r²SCAN predicts that Ta [P4132] has a unit cell volume of 372.0 Å³ and a number of atoms in the cell of 20.
PET-MAD-S 1.6 (machine-learned potential) predicts that NaSr2SiBr [P4mm] has a unit cell volume (Z = 1) of 214.5 Å³.
HSE predicts that BaCaGe2O6 [Fm-3m] has a unit cell volume of 446.8 Å³, a number of formula units Z of 4 and a volume per atom of 11.17 Å³.
r²SCAN predicts that YCd2As [P4/mmm, tetragonal] has a unit cell volume of 285.5 Å³ and a number of atoms in the cell of 12.
r²SCAN predicts that chromium monocarbide (CrC) [Cmcm, orthorhombic] has a unit cell volume of 64.37 Å³ and a number of atoms in the cell of 8.
r²SCAN predicts that La2Pt8Si [Amm2, orthorhombic] has a unit cell volume of 412.7 Å³ and a number of formula units Z of 2.
r²SCAN predicts that ScCu4Zn4 [I4/mmm, tetragonal] has a unit cell volume (Z = 2) of 246.2 Å³.
r²SCAN predicts that W6AlGe [Pm-3, cubic] has a unit cell volume (8 atoms) of 122.4 Å³.
r²SCAN gives Ni2CuAg5 [P2/m, monoclinic] a unit cell volume (Z = 1) of 119.2 Å³.
PET-OMat-S (machine-learned potential) predicts that BaLaCu2As2 [P-3m1, trigonal] has a unit cell volume (Z = 1) of 141.3 Å³.
r²SCAN gives MgIn3 [Cmce] a unit cell volume of 802.6 Å³ and a number of formula units Z of 8.
AM05 gives Pb2Hg2S3Te [Amm2, orthorhombic] a unit cell volume (16 atoms) of 482.1 Å³.